- Sc4Pt2CuZn (C2/m): HSE06 unit cell volume (16 atoms) 284.6 Å³